{"formula": "C₂₂H₂₄O₁₆Sm₂", "sg": "P1̄", "xc": "r2SCAN+rVV10", "m_e* [m0]": 11.00}
{"formula": "CaMg₃Ta₂N₆", "sg": "P1", "xc": "HLE17", "m_e* [m0]": 1.38}
{"formula": "MgHgTe₂", "sg": "Pmn2₁", "case": "ε = +1.5% along [010], all other strain components zero", "xc": "GGA-PBEsol", "m_e* [m0]": 0.07}
{"formula": "Tl₄CdHgSi₂S₈", "sg": "P4̄2m", "xc": "GGA-PBEsol", "m_e* [m0]": 0.41}
{"formula": "NaAgF₂", "sg": "P2₁/m", "xc": "GGA-PBEsol", "m_e* [m0]": 0.58}
{"formula": "BiCrTeO₆", "sg": "P3̄1c", "xc": "r2SCAN+U", "m_e* [m0]": 0.87}
{"formula": "AgInHfS₃", "sg": "Cmcm", "xc": "r²SCAN", "m_e* [m0]": 0.49}
{"formula": "Ag₃(PF₆)Cl₂", "sg": "C2/m", "xc": "r²SCAN", "m_e* [m0]": 0.54}